Calculated properties

According to DFT (r2SCAN), monoclinic Ac2ScInO6 (P21/c, no. 14) has a formation energy of -3.31 eV atom⁻¹.